Computed values

Within PET-OMAD-S (machine-learned potential), Al5As4Sb [Imm2] is found to have a frequency of the lowest Γ-point optical mode (negative values denote imaginary frequencies) of 61.37 1/cm.
tetragonal InCuZnMgS4 [I-4] (+4.5% shear strain between [001] and [110]) was studied in r²SCAN, where its frequency of the lowest Γ-point optical mode (negative values denote imaginary frequencies) equals 84.72 1/cm, its one-third of the trace of the high-frequency dielectric tensor equals 5.980 and its direction-averaged n(0) equals 2.445.
Within PET-OMAD-S (machine-learned potential), Ca2PbSe3 [P-3m1] is found to have a frequency of the lowest Γ-point optical mode (negative values denote imaginary frequencies) of 52.12 1/cm, a lattice thermal conductivity (κxx + κyy + κzz)/3 at 300 K of 1.786 W/(m·K), a κph(300 K) perpendicular to the c axis of 1.925 W/(m·K), a c-axis κ_lat at 300 K of 1.508 W/(m·K) and an average lattice thermal conductivity of the isotopically pure crystal at 300 K of 1.805 W/(m·K).
tetragonal intermetallic ZrGaTl2 [I4/mmm] was studied in r²SCAN, where its frequency of the lowest Γ-point optical mode (negative values denote imaginary frequencies) equals 42.97 1/cm.